We ran r2SCAN, with independent particles on Ti6TaRh5 (Immm) and found that its extinction coefficient k of the film at 248 nm is 3.25 and its film RI at 248 nm is 1.80. We ran r2SCAN with the gap of HSE06, with independent particles on AlCdAgTe3 (C222_1, No. 20) and found that its extinction coefficient k of the film at 248 nm is 2.03 and its film RI at 248 nm is 2.83. When V2SnTi4O15 (C2/c, No. 15) is calculated with r2SCAN+U with the gap of HSE06, with independent particles, the extinction coefficient k of the film at 248 nm is 1.44 and the film RI at 248 nm is 2.91.